Within EAM (force field), rhombohedral Co$_{2}$Pd$_{2}$Ni$_{3}$ in R3m, no. 160 is found to have a cell volume V (hexagonal axes, 21 atoms) of 258.3 Å³. cubic MgNi$_{2}$Bi in Fm$\bar{3}$m, no. 225 was studied in r2SCAN+rVV10, where its conventional cell volume (Z = 4) equals 246.1 Å³. tetragonal GeS$_{2}$ (germanium disulfide) in P4$_{1}$2$_{1}$2, no. 92 was studied in PET-MAD-S 1.6 (machine-learned potential), where its conventional cell volume equals 286.5 Å³ and its number of atoms in the cell equals 12. hexagonal La$_{2}$PdNiPb$_{2}$ in P$\bar{6}$m2, no. 187 was studied in r2SCAN meta-GGA, where its volume of the conventional unit cell (Z = 1) equals 150.6 Å³. Within r2SCAN meta-GGA, cubic Na$_{2}$Pb$_{2}$O$_{3}$ in I2$_{1}$3, no. 199 is found to have a unit-cell volume (Z = 4) of 484.4 Å³ and a volume per atom of 17.30 Å³. monoclinic CdMg$_{2}$S$_{2}$O in Cm, no. 8 was studied in DFT (PBEsol), where its conventional cell volume equals 459.5 Å³ and its number of atoms in the cell equals 24. Within r2SCAN+rVV10, KCuThSe3 in Cmcm is found to have a unit cell volume of 649.9 Å³ and a number of atoms in the cell of 24. Within DFT (PBE), rhombohedral PbSnBi$_{2}$ in R3m, no. 160 is found to have a cell volume (hexagonal axes) of 542.6 Å³, a number of atoms in the cell of 12 and a volume per atom of 45.22 Å³. orthorhombic TiNiAl$_{2}$ in Cmcm, no. 63 was studied in r2SCAN meta-GGA, where its cell volume (Z = 4) equals 229.1 Å³ and its volume per atom equals 14.32 Å³. orthorhombic BaCuAs in Cmcm, no. 63 was studied in r2SCAN meta-GGA, where its unit cell volume (12 atoms) equals 354.8 Å³. Within r2SCAN+rVV10, monoclinic CuFe$_{2}$O$_{4}$ (copper ferrite) in P2$_{1}$/m, no. 11 is found to have a unit cell volume of 147.4 Å³, a number of atoms in the cell of 14 and a volume per atom of 10.53 Å³. Within r2SCAN+rVV10, CuAu-ordered CuInS2 in P-4m2 is found to have a unit-cell volume of 83.76 Å³ and a number of atoms in the cell of 4.